DFT results

| compound | space group | theory | volume of the unit cell (hexagonal axes) [Å³] | number of formula units Z |
|---|---|---|---|---|
| SnI<sub>3</sub> | R-3 | rev-vdW-DF2 | 1131 | 6 |